DFT-r2SCAN predicts that Co4UB (P6/mmm, no. 191) has a U 6d electron count per atom (filled states) of 3.1, an occupied U 6d band center relative to the Fermi level of -3.32 eV, a U 5f electron count per atom (filled states) of 2.9, an occupied U 5f band center relative to the Fermi level of -1.14 eV, a Co 3d electron count per atom (filled states) of 7.8 and an occupied Co 3d band center relative to the Fermi level of -2.38 eV.
DFT-r2SCAN gives MnTa4Si3 (I4/mcm, no. 140) a Ta 5d electron count per atom (filled states) of 4.2, an occupied Ta 5d band center relative to the Fermi level of -2.75 eV, a Mn 3d electron count per atom (filled states) of 5.8, an occupied Mn 3d band center relative to the Fermi level of -2.54 eV, a Si 3p electron count per atom (filled states) of 3.0 and an occupied Si 3p band center relative to the Fermi level of -4.16 eV.
r²SCAN+rVV10 gives C11H7Co2N3O7 (P-1, no. 2) a N 2p electron count per atom (filled states) of 3.6, a band center ε_2p − E_VBM of occupied N states of -5.41 eV, a H 1s electron count per atom (filled states) of 0.6 and a band center ε_1s − E_VBM of occupied H states of -7.30 eV.
DFT-r2SCAN gives Rh3MgB (Amm2, no. 38) a Rh 4d electron count per atom (filled states) of 8.3, an occupied Rh 4d band center relative to the Fermi level of -2.83 eV, a B 2p electron count per atom (filled states) of 2.4 and an occupied B 2p band center relative to the Fermi level of -4.83 eV.
r²SCAN+rVV10 predicts that SnSr3N (Cmmm, no. 65) has a Sn 5s electron count per atom (filled states) of 1.7, an occupied Sn 5s band center relative to the Fermi level of -6.90 eV, a Sn 5p electron count per atom (filled states) of 3.9, an occupied Sn 5p band center relative to the Fermi level of -1.49 eV, a N 2p electron count per atom (filled states) of 4.8 and an occupied N 2p band center relative to the Fermi level of -1.61 eV.
DFT-r2SCAN predicts that LuCd3 (Cmcm) has a Lu 5d electron count per atom (filled states) of 2.9, an occupied Lu 5d band center relative to the Fermi level of -1.88 eV, a Lu 4f electron count per atom (filled states) of 14, an occupied Lu 4f band center relative to the Fermi level of -5.51 eV, a Cd 4d electron count per atom (filled states) of 10 and an occupied Cd 4d band center relative to the Fermi level of -9.19 eV.
r²SCAN+U+rVV10 predicts that FeCO5 (P1, no. 1) has a Fe 3d electron count per atom (filled states) of 5.7, a band center ε_3d − E_VBM of occupied Fe states of -5.75 eV, a C 2p electron count per atom (filled states) of 1.4, a band center ε_2p − E_VBM of occupied C states of -6.41 eV, an O 2p electron count per atom (filled states) of 4.5 and a band center ε_2p − E_VBM of occupied O states of -4.01 eV.
r²SCAN+rVV10 gives RbI3O8 (P-4, no. 81) a Rb 4p electron count per atom (filled states) of 6.0, a band center ε_4p − E_VBM of occupied Rb states of -7.66 eV, an I 5p electron count per atom (filled states) of 2.2, a band center ε_5p − E_VBM of occupied I states of -4.82 eV, an O 2p electron count per atom (filled states) of 4.9 and a band center ε_2p − E_VBM of occupied O states of -2.01 eV.
DFT-r2SCAN gives Ca3Pt9GeB2 (P-3m1) a Pt 5d electron count per atom (filled states) of 9.1, an occupied Pt 5d band center relative to the Fermi level of -3.27 eV, a Ge 4s electron count per atom (filled states) of 1.4, an occupied Ge 4s band center relative to the Fermi level of -9.77 eV, a Ge 4p electron count per atom (filled states) of 3.0 and an occupied Ge 4p band center relative to the Fermi level of -4.20 eV.
DFT-r2SCAN gives GaZnLa2 (Fm-3m, no. 225) a La 5d electron count per atom (filled states) of 2.4, an occupied La 5d band center relative to the Fermi level of -1.69 eV, a La 4f electron count per atom (filled states) of 0.2, an occupied La 4f band center relative to the Fermi level of -0.96 eV, a Zn 3d electron count per atom (filled states) of 9.9 and an occupied Zn 3d band center relative to the Fermi level of -7.27 eV.
r²SCAN+U predicts that CuTl2F4 (I4/mmm, no. 139) has a F 2p electron count per atom (filled states) of 5.7 and a band center ε_2p − E_VBM of occupied F states of -3.32 eV.
DFT-r2SCAN gives MoPr2C2 (P4_2/mnm, no. 136) a Pr 5d electron count per atom (filled states) of 2.2, an occupied Pr 5d band center relative to the Fermi level of -2.35 eV, a Mo 4d electron count per atom (filled states) of 4.9, an occupied Mo 4d band center relative to the Fermi level of -3.04 eV, a C 2p electron count per atom (filled states) of 3.1 and an occupied C 2p band center relative to the Fermi level of -3.19 eV.